DFT results

At the DFT-r2SCAN level, CrMo5Si2 (space group P-4m2) shows an E above hull of 41 meV atom⁻¹, a cohesive energy (E_coh) of 5.39 eV/atom, a total DOS at the Fermi energy of 0.48 per eV per atom, a bare Sommerfeld coefficient of 8.96 mJ/(mol K²) and a density of 8.62 g/cm3.
At the DFT-PBEsol level, F3NSr3 (space group Pm-3m) shows a lowest q = 0 optical phonon frequency ν_opt (minus sign if imaginary) of 82.36 1/cm, an orientation-averaged linear thermal expansion coefficient α_L(300 K) of 14.32 ppm/K, a mean Gruneisen parameter ⟨γ⟩ (300 K) of 1.399, a Cp (300 K) of 163.52 J/(mol K), an entropy (298.15 K) of 218.12 J/(mol K) and a refractive index difference n_e − n_o of 0.000.
According to r2SCAN+rVV10, amorphous As16Sn13Se71 (remark: a learned potential made the glass) has a vibrational entropy at 300 K of 5.16 k_B per atom and a ZPVE of 24.9 meV atom⁻¹.
According to DFT-r2SCAN, La2Ru2Y3 (space group C2/m) has an E above hull of 25 meV atom⁻¹, a cohesive energy (E_coh) of 4.97 eV/atom, a total DOS at the Fermi energy of 0.73 per eV per atom, a bare Sommerfeld coefficient of 12.04 mJ/(mol K²) and a density of 6.31 g/cm3.
According to PET-MAD, harmonic, on a structure that the potential relaxed and DFT didn't, Ag3Sn6As (space group P21/m) has an upper-to-lower edge frequency ratio of the lowest phonon band gap (machine-learning potential, 1 if no gap) of 1.04, a MLIP zero-point energy E_ZPE of 21.3 meV atom⁻¹ and a harmonic lattice entropy at 298 K from ML force field phonons of 442 J/(mol K).
According to DFT-r2SCAN, Ga2InSc3 (space group P4/mmm) has an E above hull of 35 meV atom⁻¹, a cohesive energy (E_coh) of 3.97 eV/atom, a total DOS at the Fermi energy of 0.56 per eV per atom, a bare Sommerfeld coefficient of 7.98 mJ/(mol K²) and a density of 5.44 g/cm3.
At the DFT-r2SCAN level, C49 TiSi2 (space group Cmcm) shows a constant-volume heat capacity at 50 K of 3.9 J/(mol K), a constant-volume heat capacity at 100 K of 22.8 J/(mol K), a constant-volume heat capacity at 200 K of 51.9 J/(mol K), a constant-volume heat capacity at 298 K of 63.0 J/(mol K), a constant-volume heat capacity at 600 K of 71.7 J/(mol K) and a constant-volume heat capacity at 1000 K of 73.5 J/(mol K). Experimentally, TiSi2 (Fddd) has a heat capacity of 65.49 J/(mol K) (298 K).
According to PBEsol+DMFT, As2Si2TaV (space group P4mm) ((110)-plane biaxial strain: +2.4%) has a Sommerfeld coefficient γ of 4.056 mJ/(mol K²).